Pd2AgHg (I4/mmm) (spin-orbit: if heavy) was studied in the Boltzmann equation for a metal (on r2SCAN's electron-phonon coupling, with PBEsol's spin-orbit correction), where its phonon-limited resistivity at 300 K in r2SCAN, with any correction for spin-orbit coupling equals 2.51 μΩ cm, its phonon-limited resistivity at 300 K along the best direction in r2SCAN, with any correction for spin-orbit coupling equals 1.99 μΩ cm, its ratio of the highest to the lowest resistivity by direction in r2SCAN, with any correction for spin-orbit coupling equals 1.45, its mean free path of electrons at 300 K in r2SCAN, with any correction for spin-orbit coupling equals 56.3 nm, its Drude lifetime of the electrons at 300 K equals 50.0 fs and its resistivity at 300 K of a square wire 8 nm wide in r2SCAN, with any correction for spin-orbit coupling equals 16.7 μΩ cm.
Within phonons alone in r2SCAN, at 300 K, trigonal Zr₂Ag₅B₂ (P3̄m1, No. 164) (spin-orbit: if heavy) is found to have a phonon-limited resistivity at 300 K in r2SCAN, with any correction for spin-orbit coupling of 16.53 μΩ cm and a mean free path of electrons at 300 K in r2SCAN, with any correction for spin-orbit coupling of 11.1 nm.
Within phonons alone in r2SCAN, at 300 K, trigonal Ti₄In₂CN (P3̄m1, No. 164) (spin-orbit: if heavy) is found to have a phonon-limited resistivity at 300 K in r2SCAN, with any correction for spin-orbit coupling of 25.50 μΩ cm and a mean free path of electrons at 300 K in r2SCAN, with any correction for spin-orbit coupling of 10.8 nm.